formula; symmetry; system; functional; Sb isomer shift δ (vs. InSb) [mm/s]; quadrupole coupling eQV_zz at the Sb site [mm/s]; electric field gradient Vzz at Sb [×10²¹ V/m²]; EFG asymmetry parameter η at the Sb site
Ba₄Sb₂F; I4/mmm, #139; 121Sb Mössbauer spectrum; r2SCAN+rVV10; 1.25; 2.49; -5.68; 0.00